Compound	Symmetry	Case	Theory	Remark	Magnetization M [μ_B/atom]
Co2MnIn	P4/mmm	-	r2SCAN	-	0.00
La3CSb	Cmcm	-	r2SCAN	the magnetic order is undecided	0.31
Cr2RhN	P-6m2	-	r2SCAN	-	0.00
ZrFeSi	P-62m	-	r2SCAN	the magnetic order is undecided	0.17
Ba6AuN	P-31m	-	r2SCAN+rVV10	-	0.20
Eu2MgZnAl6	C222	-	PBEsol	-	1.39
Na6NiO4	Cc	-	r2SCAN+U	-	0.18
FePd4Ni4	I4/mmm	(110) biaxial strain, ε = -3%	BEEF-vdW	-	0.77